Within r²SCAN+rVV10, Dy(0001)/CoSi2(111) is found to have a work of separation of 4.03 J m⁻², a minimum atom–atom distance between film and substrate of 2.62 Å and a Φ(Dy) − Φ(CoSi2) of -1.87 eV.

BaCaV2O7 in Pnma was studied in r²SCAN + spin-orbit coupling, where its valence-band spin splitting Δ_v equals 0.00 meV, its spin-splitting parameter α of the valence band equals 0.00 eV Å, its spin splitting Δ_CB equals 0.00 meV and its conduction band spin splitting parameter α_c equals 0.00 eV Å.

The O(i)–B(Si) complex in β-Si3N4 was studied in PBE0 (remark: B_Si–O_i(0) can rearrange into a lower defect; B_Si–O_i can rearrange into a lower defect), where its ε(−/0) − E_v equals 1.65 eV.

NaGaNpO5 in C2/c was studied in r²SCAN+U, where its energy above hull (E_hull) equals 73 meV per atom and its ρ_calc equals 5.95 g/cm3.